DFT results

* Nb6Cr [C2/m]: PET-OMat-S (machine-learned potential) unit cell volume 243.3 Å³, number of formula units Z 2